Co3 Ir1 Nb4 Pb4 in P-43m | MS2 | mixing energy relative to NbIrPb and NbCoPb in the F-43m structure: 13.63 meV/atom